Simulation summary

crystal	space group	theory	remark	result
orthorhombic La2Pt3Zn3	Amm2	DFT (PBEsol)	-	cell volume 313.6 Å³; number of atoms in the cell 16
InAl3P2Sb2	R3m	DFT (PBEsol)	-	cell volume V (hexagonal axes) 620.1 Å³; number of formula units Z 3; volume per atom 25.84 Å³
orthorhombic NaCuO	Cmcm	rev-vdW-DF2	-	cell volume 202.4 Å³; number of atoms in the cell 12
tetragonal Hf2ZrGeO8	P-42m	MACE-MPA-0 (machine-learned potential)	-	unit cell volume 131.5 Å³; number of formula units Z 1; volume per atom 10.96 Å³
InBPAs	R3m	DFT (PBE)	-	unit cell volume (hexagonal axes, Z = 3) 239.5 Å³
orthorhombic Te2SO7	Pmn2_1	r2SCAN+D4	-	conventional cell volume 287.8 Å³; number of formula units Z 2
triclinic CaBi2O4	P-1	r2SCAN meta-GGA	-	unit-cell volume (Z = 4) 484.7 Å³
tetragonal Cs2ScTa2O8	P4/mmm	MACE-MPA-0 (machine-learned potential)	-	cell volume V (Z = 1) 226.2 Å³
monoclinic CoPdGe2	P2_1	DFT (PBE)	-	cell volume V (8 atoms) 117.1 Å³
orthorhombic TaWO4	Cmmm	DFT (PBEsol)	-	cell volume (Z = 2) 136.2 Å³
LaNi3Zn2	P6/mmm	r2SCAN meta-GGA	-	unit cell volume (Z = 1) 91.38 Å³; volume per atom 15.23 Å³
orthorhombic FeAu3	Pmmn	PET-OMat-S (machine-learned potential)	-	volume of the unit cell (Z = 2) 133.5 Å³
FeS	P4/nmm	DFT (PBE)	not the ground state	cell volume V 61.83 Å³; number of atoms in the cell 4; volume per atom 15.46 Å³
orthorhombic Sc2InN3	Immm	r2SCAN meta-GGA	-	unit cell volume (12 atoms) 142.6 Å³
rhombohedral Cs4Ce3NdS8	R-3m	r2SCAN+rVV10	-	volume of the unit cell (hexagonal axes) 1504 Å³; number of atoms in the cell 48
orthorhombic Na4LiFeF8	Cmmm	r2SCAN+U	-	conventional cell volume (28 atoms) 374.6 Å³